{"compound": "C13H11Br2N2Sb", "space_group": "Cm", "method": "HSE", "conventional cell volume (Z = 2) [Å³]": 862.4}
{"compound": "Mg3Te2S", "space_group": "Cc", "method": "r2SCAN+rVV10", "conventional cell volume [Å³]": 702.2, "number of atoms in the cell": 24}
{"compound": "CuP3Si4", "space_group": "Pmm2", "method": "r²SCAN", "conventional cell volume [Å³]": 147.4, "number of atoms in the cell": 8, "volume per atom [Å³]": 18.43}
{"compound": "NaAlSi", "space_group": "P63/mmc", "method": "revPBE0", "conventional cell volume (6 atoms) [Å³]": 143.5}
{"compound": "LaIrAl3", "space_group": "I4mm", "method": "r²SCAN", "conventional cell volume [Å³]": 202.4, "number of atoms in the cell": 10, "volume per atom [Å³]": 20.24}
{"compound": "Al7Au3Lu", "space_group": "R-3c", "method": "MACE-MPA-0 (machine-learned potential)", "conventional cell volume (hexagonal axes) [Å³]": 1182, "number of formula units Z": 6}
{"compound": "Cu4SnSiS6", "space_group": "Cm", "method": "MACE-MPA-0 (machine-learned potential)", "conventional cell volume [Å³]": 458.9, "number of formula units Z": 2}
{"compound": "CGe4Sn", "space_group": "I-4m2", "method": "DFT-LDA", "conventional cell volume (Z = 2) [Å³]": 234.2, "volume per atom [Å³]": 19.51}
{"compound": "SrAg4Cd", "space_group": "P-6m2", "method": "r²SCAN", "conventional cell volume [Å³]": 133.6, "number of atoms in the cell": 6}
{"compound": "Bi2Ga4NiPa2", "space_group": "I4/mmm", "method": "r²SCAN", "conventional cell volume (Z = 2) [Å³]": 402.7, "volume per atom [Å³]": 22.37}
{"compound": "Hf3Os2Ru", "space_group": "P-3m1", "method": "r²SCAN", "conventional cell volume (6 atoms) [Å³]": 101.7}
{"compound": "titanium dibromide (TiBr2)", "space_group": "P-3m1", "method": "HSE06+D3", "conventional cell volume [Å³]": 75.81, "number of atoms in the cell": 3}
{"compound": "Ca3Pt4Zn7", "space_group": "C2/m", "method": "r²SCAN", "conventional cell volume (28 atoms) [Å³]": 507.1}
{"compound": "antiperovskite AlNTi3", "method": "SevenNet-l3i5 (machine-learned potential)", "conventional cell volume [Å³]": 70.43, "number of atoms in the cell": 5}
{"compound": "Ge5Te4Se", "space_group": "R3m", "method": "r2SCAN+rVV10", "conventional cell volume (hexagonal axes, 30 atoms) [Å³]": 789.3, "volume per atom [Å³]": 26.31}
{"compound": "C3Ta2V", "space_group": "Immm", "method": "GGA-PBEsol", "conventional cell volume [Å³]": 123.7, "number of atoms in the cell": 12}
{"compound": "SSeZn2", "space_group": "P3m1", "method": "Stillinger-Weber (force field)", "conventional cell volume (4 atoms) [Å³]": 85.70}
{"compound": "AlTa5", "space_group": "Cmmm", "method": "r²SCAN", "conventional cell volume [Å³]": 212.2, "number of atoms in the cell": 12, "volume per atom [Å³]": 17.69}
{"compound": "CFe2Mo4", "space_group": "Fd-3m", "method": "r²SCAN", "conventional cell volume (Z = 16) [Å³]": 1459, "volume per atom [Å³]": 13.03}
{"compound": "Bi2HgI2", "space_group": "R-3m", "method": "vdW-DF3-opt2", "conventional cell volume (hexagonal axes, 15 atoms) [Å³]": 537.3}
{"compound": "CrRuFe2P4", "space_group": "Pm", "method": "r²SCAN", "conventional cell volume [Å³]": 96.64, "number of formula units Z": 1}
{"compound": "half-Heusler MnPdTe", "method": "r²SCAN", "conventional cell volume [Å³]": 251.2, "number of atoms in the cell": 12, "volume per atom [Å³]": 20.93}
{"compound": "c-boron nitride", "method": "GGA-PBEsol", "conventional cell volume [Å³]": 46.92, "number of formula units Z": 4, "volume per atom [Å³]": 5.865}
{"compound": "rhombohedral La2MnNiO6", "space_group": "R-3", "method": "mBEEF", "conventional cell volume (hexagonal axes, Z = 3) [Å³]": 348.8}
{"compound": "Dy2Pt5Si2", "space_group": "P4/mmm", "method": "GGA-PBEsol", "conventional cell volume (9 atoms) [Å³]": 151.4, "volume per atom [Å³]": 16.82}
{"compound": "S9SeSn4Ti", "space_group": "P3m1", "method": "PBE+D3(BJ)", "conventional cell volume [Å³]": 329.8, "number of atoms in the cell": 15, "volume per atom [Å³]": 21.99}
{"compound": "CoO8SnTa2", "space_group": "Cmcm", "method": "r2SCAN+U", "conventional cell volume [Å³]": 559.2, "number of formula units Z": 4}
{"compound": "AcSiBr", "space_group": "P-3m1", "method": "GGA-PBE", "conventional cell volume [Å³]": 197.6, "number of formula units Z": 2}
{"compound": "I6KRb2Y", "space_group": "R-3", "method": "GGA-PBEsol", "conventional cell volume (hexagonal axes, 30 atoms) [Å³]": 1419}
{"compound": "Li4PbPt2Sn", "space_group": "P-4m2", "method": "r²SCAN", "conventional cell volume [Å³]": 130.0, "number of formula units Z": 1, "volume per atom [Å³]": 16.25}
{"compound": "Ge3RuSr", "space_group": "I4mm", "method": "AM05", "conventional cell volume (Z = 2) [Å³]": 199.1, "volume per atom [Å³]": 19.91}
{"compound": "Ba3Bi2CaSn2", "space_group": "Fmmm", "method": "r²SCAN", "conventional cell volume [Å³]": 1151, "number of formula units Z": 4}